Calculations on alpha-Sr2VO4 [I4/mmm] with optB88-vdW yield a mean density of states in a window of roughly ±0.2 eV centred on EF of 0.317 states/eV per atom, a spin polarization ratio near the Fermi energy of 83.20 % and a maximum local spin moment of 0.728 μB.

With optB86b-vdW, we obtain for Nb2W3Mo4 [P-3m1] a mean density of states in a window of roughly ±0.2 eV centred on EF of 0.435 states/eV per atom.